Computed values

formula; symmetry; functional; remark; result
CuPbOF; P4/nmm; SevenNet-l3i5 (machine-learned potential); doubtful: it relaxed to a cell whose proportions differ from the given one's by over 8%; cell volume (8 atoms) 115.5 Å³
palladium (Pd); -; GFN1-xTB (tight binding); -; cell volume (4 atoms) 63.27 Å³
Zn2RhCa; Cmcm; r2SCAN meta-GGA; -; cell volume (Z = 4) 299.8 Å³
CoCr5; Cmmm; MEAM (force field); -; "cell volume (12 atoms) 139.6 Å³; volume per atom 11.64 Å³"
dimolybdenum nitride (Mo2N); I4_1/amd; AM05; -; "cell volume (12 atoms) 140.5 Å³; volume per atom 11.71 Å³"
Be2SrNa2F8; R-3m; HSE06 hybrid DFT; -; cell volume (hexagonal axes, 39 atoms) 457.4 Å³
GaTi6Sb; Pm-3; DFT (PBEsol); -; cell volume (Z = 1) 131.4 Å³
HfBaO2; R3m; MACE-MPA-0 (machine-learned potential); -; "cell volume (hexagonal axes) 240.4 Å³; number of formula units Z 3"
RbCrCl3; C2/c; r2SCAN+U; -; "cell volume (Z = 4) 543.6 Å³; volume per atom 27.18 Å³"
titanium monosilicide (TiSi); Pm-3m; r2SCAN meta-GGA; -; "cell volume 29.86 Å³; number of formula units Z 1"
NiUAs2; P4/nmm; r2SCAN meta-GGA; -; cell volume (Z = 2) 146.2 Å³
Zr2SrCaO6; Amm2; MACE-MPA-0 (machine-learned potential); -; cell volume (20 atoms) 297.1 Å³